Computed values

Ag2CdGeS3Te (Cm) was studied in PBEsol, where its unit-cell volume (16 atoms) equals 385.4 Å³.
Within r2SCAN, Pd$_{5}$Ag$_{2}$Au$_{5}$ (C2/m) is found to have a unit-cell volume (24 atoms) of 391.9 Å³.
Bi$_{15}$Mg$_{32}$AsO$_{72}$ (P3) was studied in r2SCAN, where its unit-cell volume equals 1366 Å³ and its number of atoms in the cell equals 120.
B19 MoRh (Pmma) was studied in BEEF-vdW, where its unit-cell volume equals 59.54 Å³, its number of atoms in the cell equals 4 and its volume per atom equals 14.88 Å³.